Calculated properties

r2SCAN+U+rVV10 predicts that the (12̄1) Cu₉O₁₀ surface [P1̄] has a surface formation energy of 0.99 J m⁻². DFT-r2SCAN predicts that marcasite-type ruthenium diphosphide [Pnnm] (at 300 K) has a κ_L ∥ a (within one 100 nm grain) of 19 W/mK, a lattice contribution to the thermal conductivity along b within one grain of size 100 nm of 21 W/mK and a lattice contribution to the thermal conductivity along c within one grain of size 100 nm of 23 W/mK.